Calculated properties

## cubic MgCd3S4 (space group P-43m)
HSE results
calculated band gap E_g: 2.70 eV

## NaAlP2S6 (space group Fdd2)
HSE results
calculated band gap E_g: 3.71 eV

## HBr phase III
HSE06@PBE results
calculated band gap E_g: 5.87 eV

## monoclinic Ge3P5 (space group Cm)
HSE results
calculated band gap E_g: 1.46 eV